Crystal  Space group  Functional  Result
cubic La₃Pb  Pm3̄m  DFT (LDA)  cell volume (Z = 1) 123.5 Å³
monoclinic TlAg₂CoF₈  P2/m  r²SCAN+U  cell volume (12 atoms) 180.2 Å³; volume per atom 15.02 Å³
triclinic CuAgBrCl₃  P1  rev-vdW-DF2  cell volume (12 atoms) 283.4 Å³; volume per atom 23.61 Å³
In4Se3S3  Cm  r²SCAN+D3(BJ)-ATM  cell volume 494.7 Å³; number of atoms in the cell 20; volume per atom 24.74 Å³
monoclinic InGaO₃  -  r²SCAN+rVV10  cell volume (20 atoms) 244.4 Å³
tetragonal La₂N  P4/mmm  DFT-r2SCAN  cell volume 72.63 Å³; number of atoms in the cell 3; volume per atom 24.21 Å³
Co2CuSi2  P4/mbm  DFT-r2SCAN  cell volume 110.3 Å³; number of formula units Z 2; volume per atom 11.03 Å³
Lu3GaO  Pm-3m  TM  cell volume (5 atoms) 93.05 Å³; volume per atom 18.61 Å³
cubic MgNi₆SnN₂  Fm3̄m  DFT-r2SCAN  cell volume 444.4 Å³; number of formula units Z 4
monoclinic In₈Ge₃  C2/m  DFT-r2SCAN  cell volume (Z = 2) 530.1 Å³; volume per atom 24.10 Å³
CaCu5-type SrPt₅  -  vdW-DF-cx  cell volume 110.8 Å³; number of atoms in the cell 6
orthorhombic Mg₃ZnO₄  Pmmm  PET-OMAD-S+D3(BJ) (machine-learned potential)  cell volume 73.92 Å³; number of formula units Z 1
cubic germanium nitride  I4̄3d  DFT-r2SCAN  cell volume (Z = 4) 315.2 Å³; volume per atom 11.26 Å³
BeGeN2  P41212  DFT-r2SCAN  cell volume 153.4 Å³; number of atoms in the cell 16; volume per atom 9.590 Å³
TbCu4Al8  I4/mmm  DFT-r2SCAN  cell volume 389.2 Å³; number of atoms in the cell 26
K2CaBr4  I4/mmm  rMS-RPBEl  cell volume 585.8 Å³; number of atoms in the cell 14; volume per atom 41.84 Å³
hexagonal Zr₅Rh₃  P6₃/mcm  DFT-r2SCAN  cell volume 307.5 Å³; number of atoms in the cell 16
trigonal Ge₂VSbSe₅  P3m1  DFT (LDA)  cell volume (Z = 1) 194.7 Å³; volume per atom 21.64 Å³
orthorhombic ScAsTe  Pnma  r²SCAN+D4  cell volume (12 atoms) 266.3 Å³
CuInW2O8  P2  CHGNet 0.3.0+D3(BJ) (machine-learned potential)  cell volume 143.8 Å³; number of formula units Z 1; volume per atom 11.98 Å³
Ga2TeSe  R3m  MACE-MPA-0+D3(BJ) (machine-learned potential)  cell volume (hexagonal axes) 323.5 Å³; number of formula units Z 3
Tl2InPaS4  P2/m  r²SCAN+rVV10  cell volume 220.2 Å³; number of atoms in the cell 8
15R-zinc sulfide  -  PET-OMat-S+D3(BJ) (machine-learned potential)  cell volume (hexagonal axes) 584.0 Å³; number of formula units Z 15
monoclinic Cu₂InSn₂  C2/c  DFT-r2SCAN  cell volume 418.8 Å³; number of formula units Z 4